With r2SCAN+rVV10, we obtain for Sn2Se2S in Immm a plasma energy ħω_p of 3.56 eV, a Fermi-surface rms average of v_F of 6.05 ×10⁵ m/s, a ρ·λ of 25.1 ×10⁻¹⁶ Ω m², a minimum plasma energy ħω_p of 2.67 eV, a Drude plasma energy (maximum over directions) of 4.67 eV and a product of resistivity and electron mean free path along the most favourable axis of 16.2 ×10⁻¹⁶ Ω m².

Calculations on MnFeZnN in R3m with r2SCAN yield a plasma energy ħω_p of 2.78 eV, a Fermi-surface rms average of v_F of 2.52 ×10⁵ m/s, a ρ·λ of 19.5 ×10⁻¹⁶ Ω m², a minimum plasma energy ħω_p of 2.59 eV, a Drude plasma energy (maximum over directions) of 2.87 eV and a product of resistivity and electron mean free path along the most favourable axis of 17.9 ×10⁻¹⁶ Ω m².